Computed values

Task: estimate the r2SCAN result for CaZnIn2N2 (Imma) (remark: doubtful: the cell and its end members may not have kept one structure).
Answer: energy of mixing ΔE_mix (reference states: CaInN and ZnInN, both in space group P4/nmm) 90.65 meV/atom